PBEsol+DMFT gives ZrNi$_2$P$_2$ (zirconium nickel phosphide) (space group P-3m1) a γ of 12.195 mJ/(mol K²).